Compound; Symmetry; Functional; Remark; Formation energy [eV atom⁻¹]; measured
Ga5Al6SbAs10; Imm2; HSE06 hybrid DFT; -; -0.51; -
Ca2Sn2SbP; P4mm; r2SCAN meta-GGA; -; -0.74; -
orthorhombic MgHfB4; #71; r2SCAN meta-GGA; -; -0.57; -
Sn3Be3Se4Te2; P3m1; PET-MAD-S 1.6 (machine-learned potential); -; -0.40; -
triclinic Rb4OsN3; #2; r2SCAN+rVV10; -; -0.17; -
trigonal SrGaPO; #156; DFT (PBEsol); -; -1.64; -
orthorhombic Tl2CuCl3F; #65; r2SCAN meta-GGA; -; -1.23; -
orthorhombic Mn2Rh3Ge; #65; HSE06 hybrid DFT; doubtful: it includes the strain energy of another functional's geometry; -0.73; -
monoclinic C18H14N2; #4; r2SCAN+rVV10; -; 0.00; -
trigonal CdHgZn6Te8; #156; DFT-LDA; doubtful: it includes the strain energy of another functional's geometry; -0.22; -
hexagonal Sc2Be5C4; #194; r2SCAN meta-GGA; -; -0.44; -
tetragonal Ni5GeAs; #123; r2SCAN meta-GGA; -; -0.24; -
monoclinic La2MgTiO6; #14; RPBE; -; -3.07; -
tetragonal SrMnPdGe2; #119; r2SCAN meta-GGA; -; -0.62; -
rhombohedral ZnPtCrO3; #166; r2SCAN+U; -; -1.60; -
monoclinic Ta2WN3; #8; DFT (PBEsol); -; -0.99; -
triclinic TiV2O4; #1; r2SCAN meta-GGA; -; -2.69; -
orthorhombic V4Mo2MnFe; #25; r2SCAN+rVV10; -; -0.07; -
tetragonal Cs2Ca2SbBi; #99; SCAN; -; -0.90; -
delta-Y2S3; -; HSE06+D3; -; -2.43; formation enthalpy -1180 kJ/mol (298 K)
tetragonal HfNi2Al5; #139; PET-OMat-S (machine-learned potential); -; -0.55; -
cubic Mg6SnPbNF; #216; DFT-LDA; doubtful: it includes the strain energy of another functional's geometry; -0.82; -
rhombohedral Rh2S3; #148; r2SCAN meta-GGA; -; -0.55; Rh2S3 (orthorhombic, Pbcn): formation enthalpy -243 kJ/mol (298 K)
Ba5BiP2; I4/mcm; r2SCAN+rVV10; -; -1.21; -
tetragonal Mg2PtAg; #123; r2SCAN meta-GGA; -; -0.57; -
tetragonal RhCuAg; #129; r2SCAN meta-GGA; -; 0.07; -
rhombohedral Ca3NiTiO6; #167; r2SCAN+U; -; -2.92; -
tetragonal Ta4RhAu3; #139; AM05; doubtful: it includes the strain energy of another functional's geometry; -0.17; -
naquite (FeSi); -; DFT-LDA; -; -0.63; formation enthalpy -19.2 kcal/mol (FeSi type)
Cu2IrAg; Pmmm; rev-vdW-DF2; -; 0.20; -
Sr2PdGe; Amm2; r2SCAN meta-GGA; -; -0.67; -
tetragonal InIrO4; #109; r2SCAN meta-GGA; -; -1.18; -